formula; space group; theory; Kurtz–Perry effective second-harmonic generation coefficient d_KP [pm/V]; maximum second-order NLO coefficient d for co-polarized fundamental and SH waves [pm/V]; nonlinear optical Miller delta δ_M [pm/V]
Zn2GaTaN4; Pmn21, no. 31; DFT (r2SCAN); 8.86; 15.1; 0.071